Calculated properties

Within r²SCAN with HSE06 band edges, a F-for-O substitution in BaGa$_2$Ge$_2$O$_8$ (P2$_1$/c, No. 14) (at (0.43, 0.19, 0.57) on a 4e lattice site) is found to have a (+/-) CTL above the VBM of 3.91 eV. The Si self-interstitial in Ba$_2$N$_8$Si$_5$ (Pmn2$_1$, No. 31) was studied in HSE06 (remark: further charges may be stable), where its (4+/2+) CTL above the VBM equals 1.38 eV, its (4+/2+) CTL below the CBM equals 2.75 eV, its (2+/+) CTL above the VBM equals 2.83 eV, its (2+/+) CTL below the CBM equals 1.30 eV, its (+/0) CTL above the VBM equals 2.92 eV and its donor ionization energy (+/0) equals 1.20 eV. A C-for-O substitution in orthorhombic-I HfO$_2$ (8c site (0.13, 0.71, 0.37)) was studied in HSE06, where its (-/2-) CTL above the VBM equals 3.75 eV and its (-/2-) CTL below the CBM equals 2.22 eV. Within PBE0, a pair made of O in an interstitial position and a C-for-Si substitution in β-N$_4$Si$_3$ (remark: C_Si–O_i(-4) can rearrange into a lower defect; some electrons of C_Si–O_i(-4) may be the host's own; C_Si–O_i(-4) may not be converged; some electrons of C_Si–O_i(-6) may be the host's own; C_Si–O_i(-6) may not be converged; C_Si–O_i can rearrange into a lower defect) is found to have a (4-/6-) CTL above the VBM of 6.17 eV. Within r2SCAN, a C-for-Si substitution in non-crystalline HfSiO (atomic ratio Hf:Si:O = 16.7:16.7:66.7) (⟨…⟩ over sites) (remark: the same calculation in HSE06 failed its lab check; a learned potential made the glass) is found to have a (+/0) CTL above the VBM of 0.08 eV, an acceptor ionization energy (0/-) of 4.14 eV, a (-/2-) CTL above the VBM of 3.13 eV and a (0/2-) CTL above the VBM of 3.64 eV. Within HSE06, La on Al's site next to Zn on Al's site in alpha-Al2O3 (R-3c) (remark: La_Al–Zn_Al(+3) may not be converged; the host may rearrange around La_Al–Zn_Al(+2); the host may rearrange around La_Al–Zn_Al(+3)) is found to have a (3+/2+) CTL above the VBM of 0.04 eV and a (3+/2+) CTL below the CBM of 8.06 eV. Within HSE06, the Ti self-interstitial in Ge$_2$O$_6$Ti (C2/c, No. 15) is found to have a (4+/3+) CTL above the VBM of 1.78 eV, a (4+/3+) CTL below the CBM of 3.34 eV, a (3+/2+) CTL above the VBM of 3.88 eV and a (3+/2+) CTL below the CBM of 1.25 eV. Within HSE06, a H vacancy defect in HNdO$_5$S (P2$_1$/c, No. 14) (remark: 4f levels left out) is found to have a (+/0) CTL above the VBM of 1.37 eV, a donor ionization energy (+/0) of 6.01 eV, an acceptor ionization energy (0/-) of 2.28 eV and a (0/-) CTL below the CBM of 5.10 eV.